DFT results

According to rVV10, TiTeS (Cm, No. 8) (remark: doubtful: the cell and its end members may not have kept one structure) has an energy of mixing from TiTe2 and TiS2 in the R3m structure of -23.04 meV/atom.